Simulation summary

Task: estimate the r²SCAN with spin–orbit coupling result for the barium bismuth aluminum oxide Ba2BiAlO6 in R-3m, no. 166.
Answer: r2SCAN+SOC band gap 1.40 eV

Q: What does r²SCAN with spin–orbit coupling give for Sr10N5Br4Cl in R-3m?
A: The r2SCAN+SOC band gap is 2.25 eV.

Task: estimate the r²SCAN with spin–orbit coupling result for the potassium magnesium uranium oxide K4MgU3O12 in Im-3m, no. 229.
Answer: r2SCAN+SOC band gap 1.88 eV

Task: estimate the r²SCAN with spin–orbit coupling result for the sodium silver fluoride NaAg3F4 in Pmmn, no. 59.
Answer: r2SCAN+SOC band gap 0.55 eV

Q: What does r²SCAN with spin–orbit coupling give for BaTeS3 in Pnma?
A: The r2SCAN+SOC band gap is 2.11 eV.

Task: estimate the r²SCAN with spin–orbit coupling result for KGeClF2 in P21/m.
Answer: r2SCAN+SOC band gap 4.07 eV

Q: What does r²SCAN with spin–orbit coupling give for LiAgPa2S6 in R3?
A: The r2SCAN+SOC band gap is 1.16 eV.

Task: estimate the r²SCAN with spin–orbit coupling result for K2CuVS4 in Fddd.
Answer: r2SCAN+SOC band gap 1.43 eV

Task: estimate the r²SCAN with spin–orbit coupling result for the cesium potassium lithium bromide CsK2LiBr4 in Cmcm, no. 63.
Answer: r2SCAN+SOC band gap 4.94 eV

Q: What does r²SCAN with spin–orbit coupling give for AsS2 in P-1?
A: The r2SCAN+SOC band gap is 1.71 eV.

Q: What does r²SCAN with spin–orbit coupling give for LiScGeSe3 in P2_1/m, no. 11?
A: The r2SCAN+SOC band gap is 1.19 eV.

Task: estimate the r²SCAN with spin–orbit coupling result for the silver indium fluoride Ag3InF6 in P2_1/c, no. 14.
Answer: r2SCAN+SOC band gap 1.18 eV

Task: estimate the r²SCAN with spin–orbit coupling result for Mg2Se3O8 in C2/c, no. 15.
Answer: r2SCAN+SOC band gap 4.44 eV

Q: What does r²SCAN with spin–orbit coupling give for CaHg(CO3)2 in R-3, no. 148?
A: The r2SCAN+SOC band gap is 2.54 eV.

Task: estimate the r²SCAN with spin–orbit coupling result for magnesium indium sulfide (MgIn2S4) in R-3m, no. 166.
Answer: r2SCAN+SOC band gap 1.47 eV